First-principles data

Crystal; Space group; Method; Remark; Result
Zn2FeV3O8; R-3m; r2SCAN+U; -; magnetic moment 1.00 μB per formula unit
SrMn2Si2; #69; HSE03; another spin order may be lower; net magnetic moment 8.15 μB/formula unit
Rb3Mo10O30; C2/m; r2SCAN+U; -; total magnetic moment 1.00 μB per formula unit
Rb2Mo3O10 (rubidium trimolybdate); #15; r²SCAN; -; magnetic moment 0.00 μB per formula unit
RbY7Te20; Cm; r2SCAN+rVV10; -; magnetic moment per formula unit 0.00 μB
CuNCl; #55; r2SCAN+rVV10; -; total magnetic moment 0.00 μB per formula unit
Tm5Al2Si; #69; r²SCAN; 4f moments left out; magnetic moment per formula unit 0.00 μB
mullite-type BiMn2O5; -; HSEsol; in its own antiferromagnetic order; magnetic moment 0.00 μB per formula unit
MoTcP2; Pmn21; r²SCAN; -; total magnetic moment per formula unit 0.00 μB
LaNiO3; #127; LDA+U; -; net moment 1.0 μB/formula unit
MnPtTe; #160; OFR2; -; net magnetic moment 0.00 μB per formula unit
MgLa2FeO6; C2/m; HSE; other calculations of this phase find no net moment; magnetic moment per formula unit 2.0 μB
Sr3FeNb2O9; #164; HSE; another spin order may be lower; net moment 4.00 μB/formula unit
Mn4Fe4Si7; #139; r²SCAN; -; net moment per formula unit 17.33 μB
Ba3NiTa2O9 (barium nickel tantalate); #164; revPBE+D3; in its own antiferromagnetic order; net moment per formula unit 0.00 μB
AgNbSiS4; #51; r2SCAN+rVV10; -; magnetic moment per formula unit 0.00 μB